Computed values

compound & symmetry & theory & formation energy referenced to the P4̄m2 phases of Hf₂Fe₂IrRhAl₂ and Hf₂Fe₂IrRhIn₂ [meV atom⁻¹] \\
\hline
Al₃Fe₄Hf₄InIr₂Rh₂ & #42 & HSE12 & 5.328 \\